DFT results

[r2SCAN+rVV10] orthorhombic S2Cl2 in Fdd2: average Bader charge of S = 0.27 e, average Bader charge of Cl = -0.27 e